Calculated properties

At the r2SCAN level, Al/Cu site exchange in D03 Cu₃Al (charge: 0) shows a formation energy of a pair of neighbouring anti-site defects of 0.34 eV.